Computed values

MnAsO4·H2O (C2/c) / r2SCAN+U / elastic stiffness constant C46 0.9 GPa